First-principles data

crystal, symmetry, functional, remark, E_form [eV atom⁻¹], experiment
C14H11Br2Cu2N5, "P-1, #2", r²SCAN+rVV10, -, -0.06, -
V2Ag3Zn, "P4/mmm, #123", optB88-vdW, not the ground state; doubtful: it includes the strain energy of another functional's geometry, 0.32, -
AcHgBi2, "P4/nmm, #129", PBEsol, -, -0.58, -
A15 trichromium silicide, -, BEEF-vdW, -, -0.32, formation enthalpy = -141.5 kJ/mol (298 K)
Cu2BeSiS4, "I-42m, #121", r2SCAN, -, -0.70, -
Mg15Sn, "P-6m2, #187", r2SCAN, -, -0.02, -
ordered Cd0.25Hg0.75S0.75Te0.25, "R3m, #160", PET-OMat-S (machine-learned potential), -, -0.23, -
Rh3Sn2Ge, "P-6, #174", r2SCAN, -, -0.46, -